{"compound": "rubidium cobalt fluoride", "space_group": "Pm-3m", "method": "LAK", "E_form [eV atom⁻¹]": -2.8}
{"compound": "Y4Ru2In5", "space_group": "P2/m", "method": "r²SCAN", "ħω_p (intraband, unscreened) [eV]": 3.83, "minimum unscreened plasma energy over polarizations [eV]": 2.92, "position of the lowest plasmon resonance [eV]": 12.88, "negative of the ratio of the real to the imaginary part of the permittivity at 633 nm": 0.47, "solar absorptance αs (opaque) [%]": 35, "visible transmittance T_vis at a film thickness of 10 nm [%]": 32}
{"compound": "PbSO3", "space_group": "P21/m", "method": "r²SCAN", "electron effective mass in a direction tilted 19 degrees from the perpendicular to the ab plane [mₑ]": 0.55, "me*[010] [mₑ]": 0.67, "effective electron mass at 19° to the a direction [mₑ]": 1.6}
{"compound": "Ca2YPaN4", "space_group": "P2/m", "method": "r²SCAN", "DOS effective mass md* of the conduction band [mₑ]": 0.66, "effective density of states in the conduction band at room temperature [cm^-3]": 1.3e+19, "energy separation to the next conduction band [eV]": 0.83, "hole mass [mₑ]": 1.1, "hole DOS mass mdh [mₑ]": 1.9, "VB effective density of states at room temperature [cm^-3]": 6.7e+19}